Computed values

## Ra2MgCl6 (space group P21/c)
r²SCAN+rVV10 results
RMS atomic displacement (Cl, a axis, 298 K): 0.143 angstrom
b-axis RMS displacement of Cl at 298 K: 0.144 angstrom
root-mean-square displacement of chlorine along the c axis at 298 K: 0.140 angstrom

## Sc6Sb5S (space group C2/m)
DFT (r2SCAN) results
density: 5.22 g/cm3
energy above the convex hull of competing phases: 35 meV atom⁻¹
cohesive energy per atom: 4.58 eV/atom
total DOS at the Fermi energy: 0.23 per eV per atom

## TiCuSi (001) (space group Pnma, #62), terminated by Cu over Si
DFT (r2SCAN) results
mean in-plane tensile surface stress: 2.0 N/m

## ScNbC2 (space group P63/mmc)
DFT (r2SCAN) results
formation enthalpy: -0.6 eV/atom

## Ba$_2$AuP$_3$ (space group Fmmm, #69)
r²SCAN+rVV10 results
distance between nearest phosphorus atoms: 2.13 angstrom
Au–P nearest-neighbor distance: 2.35 angstrom
Ba–P nearest-neighbor distance: 3.31 angstrom

## δ-Ni$_2$Al$_3$ (10$\bar{1}$0), terminated by Al over NiAl and, on the other side, terminated by NiAl over NiAl
DFT (r2SCAN) results
mean specific surface energy: 1.98 J m-2
average isotropic surface stress (positive = tensile): 1.0 N/m

## Ag$_2$SnBi (space group P4/mmm, #123)
DFT (r2SCAN) results
color coordinate L*: 88
a* value: 0.00
b*: 7
C*$_{ab}$: 7

## Cu$_2$Hg$_{0.25}$Fe$_{0.75}$GeS$_4$ (space group I$\bar{4}$2m, #121), random solid solution
DFT (r2SCAN) results
average nearest-neighbor distance d(Hg–S): 2.55 angstrom
average nearest-neighbor distance d(Fe–S): 2.33 angstrom